Sc₂Co₃Cu₄ (Fmmm, #69); MACE-MPA-0 (machine-learned potential); unit cell volume 486.6 Å³; number of formula units Z 4
WO₂ (Fm3̄m, #225); WC; unit cell volume 117.1 Å³; number of formula units Z 4; volume per atom 9.755 Å³
ScTiV₂Ge₂ (P4mm, #99); r2SCAN; unit cell volume 95.94 Å³; number of formula units Z 1
V₂O₃F (Amm2, #38); r2SCAN+U; unit cell volume 382.0 Å³; number of formula units Z 6; volume per atom 10.61 Å³
AgI (Fm3̄m, #225); PBEsol; unit cell volume 214.5 Å³; number of atoms in the cell 8; volume per atom 26.81 Å³
AgGaSnO2 (P1); r2SCAN+rVV10; unit cell volume (60 atoms) 867.0 Å³
WP (P6̄m2, #187); SevenNet-0 (machine-learned potential); unit cell volume 29.40 Å³; number of atoms in the cell 2
HoCo3Cu2 (P6/mmm); r2SCAN; unit cell volume (Z = 1) 83.69 Å³; volume per atom 13.95 Å³
MnGa₂S₂Se₂ (P1, #1); HSE06; unit cell volume (Z = 1) 167.7 Å³; volume per atom 23.95 Å³
rock-salt SnS (Fm3̄m, #225); r2SCAN+SOC; unit cell volume 195.6 Å³; number of formula units Z 4; volume per atom 24.44 Å³
Cs₂CeCl₆ (P3̄m1, #164); PET-OMat-S (machine-learned potential); unit cell volume (9 atoms) 319.3 Å³
Pd₄ZnCuAl₂ (Cmmm, #65); N12; unit cell volume 221.2 Å³; number of atoms in the cell 16; volume per atom 13.82 Å³
TaRuSi (Pnma, #62); r2SCAN; unit cell volume (Z = 4) 175.1 Å³
Rh₂TeO₆ (P4₂/mnm, #136); r2SCAN+U; unit cell volume (18 atoms) 196.0 Å³
In₂NP (P3m1, #156); r2SCAN; unit cell volume 244.0 Å³; number of atoms in the cell 12
Nb2ReZn (P4/mmm); PET-OMat-S (machine-learned potential); unit cell volume (4 atoms) 66.02 Å³